Computed values

1. Ga2SbSe in P-3m1: optB88-vdW energy barrier for interlayer sliding 2.92 meV Å⁻², interlayer sliding barrier (at the harder gap if there are two) 2.92 meV Å⁻²
2. FePt2SbO8 in Cmmm: r2SCAN+U density 8.75 g/cc, decomposition energy ΔE_d (compound minus competing phases) 18 meV/atom